formula	space group	method	minimum direct band gap (evGW0) [eV]
Hf2CaSrO6	No. 11	evGW0 from r2SCAN	6.94